First-principles data

NiBSe in P213 by PBE => net magnetization 0.00 μB per atom
monoclinic aluminum niobate in C2/m, monoclinic by r2SCAN+rVV10 => net magnetization 0.00 μB per atom
rhombohedral zinc phosphorus triselenide (Zn2P2Se6) in R-3, rhombohedral by r2SCAN+rVV10 => net magnetization 0.00 μB per atom
vanadium aluminum carbide MAX phase by r2SCAN => net magnetization 0.00 μB per atom